Computed values

| compound | space group | method | result |
|---|---|---|---|
| calcium chromite spinel | - | r2SCAN+U | electrons per atom (filled shells, Cr 3d) 4.1; band centre from the valence band top (filled shells, Cr 3d) -2.24 eV; electrons per atom (filled shells, O 2p) 5.1; band centre from the valence band top (filled shells, O 2p) -3.39 eV |
| CaIn₂HfO₆ | R3 | r²SCAN | electrons per atom (filled shells, In 5s) 0.6; band centre from the valence band top (filled shells, In 5s) -4.54 eV; electrons per atom (filled shells, In 5p) 0.7; band centre from the valence band top (filled shells, In 5p) -2.67 eV; electrons per atom (filled shells, Hf 5d) 1.7; band centre from the valence band top (filled shells, Hf 5d) -2.71 eV |
| Fr₂CoF₆ | Fm3̄m | r2SCAN+U | electrons per atom (filled shells, Co 3d) 6.7; band centre from the valence band top (filled shells, Co 3d) -3.44 eV; electrons per atom (filled shells, F 2p) 5.6; band centre from the valence band top (filled shells, F 2p) -2.01 eV |
| K₃MgV₂F₉ | P3̄m1 | r2SCAN+U | electrons per atom (filled shells, K 3p) 6.0; band centre from the valence band top (filled shells, K 3p) -14.33 eV; electrons per atom (filled shells, V 3d) 3.4; band centre from the valence band top (filled shells, V 3d) -0.81 eV; electrons per atom (filled shells, F 2p) 5.7; band centre from the valence band top (filled shells, F 2p) -6.14 eV |